DFT-r2SCAN run on Li10B2N5 (space group Immm) finished: volume of the conventional unit cell (34 atoms) = 361.8 Å³